First-principles data

Calculations on KC3O5N4H in P-1 with diffusion Monte Carlo on cohesion (with LDA's fixed nodes) yield a DMC atomization energy per atom of 4.38 eV atom⁻¹. With diffusion Monte Carlo on cohesion (with LDA's fixed nodes), we obtain for Ba3Sc2O6 in I4/mmm a DMC atomization energy per atom of 6.08 eV atom⁻¹. With diffusion Monte Carlo on cohesion (with LDA's fixed nodes), we obtain for (C4H6O4)(CH4ON2) in P-1 a DMC atomization energy per atom of 4.52 eV atom⁻¹. Calculations on ordered MgSiAs0.5P1.5 in C2 with diffusion Monte Carlo on cohesion (with LDA's fixed nodes) yield a DMC atomization energy per atom of 3.71 eV atom⁻¹. With diffusion Monte Carlo on cohesion (with LDA's fixed nodes), we obtain for La3YO6 in R-3 a DMC atomization energy per atom of 7.23 eV atom⁻¹. With diffusion Monte Carlo on cohesion (with LDA's fixed nodes), we obtain for MgAl2Te4 in I-4 a DMC atomization energy per atom of 3.38 eV atom⁻¹. With diffusion Monte Carlo on cohesion (with LDA's fixed nodes), we obtain for Ca4N2S in Cmcm a DMC atomization energy per atom of 4.18 eV atom⁻¹.